* tetragonal V-Cr-Rh compound V3Cr2Rh (P4/mmm): r2SCAN meta-GGA average on-site plus induced spin moment μ_s per Cr 1.59 Bohr magnetons